* C8H20BiCuI5N in P-1: r2SCAN+rVV10 ΔHf -0.24 eV atom⁻¹